First-principles data

When Sn3Zn4CdHg3PbO16 [P1, #1] is calculated with derived from HSE06 and from an estimate of the branch point (r²SCAN), the shifted height of the branch point above the conduction-band bottom is 1.160 eV.

When Sn3Zn3Hg4Tl2O16 [P2, #3] is calculated with derived from HSE06 and from an estimate of the branch point (r²SCAN), the shifted height of the branch point above the conduction-band bottom is 1.350 eV.